{"compound": "amorphous Zn0.6Mg0.4O1 on 4H-SiC", "method": "dielectric-dependent PBE0", "remark": "a learned potential made the glass", "calculated insulator band gap [eV]": 3.809}